crystal, symmetry, method, result
tetragonal ZrV₂N, P4/nmm, PBEsol, volume of the conventional unit cell (Z = 2) 101.9 Å³
monoclinic Mg₅ZnO₆, C2/m, rigid-ion Morse (force field), volume of the conventional unit cell 226.8 Å³; number of atoms in the cell 24; volume per atom 9.448 Å³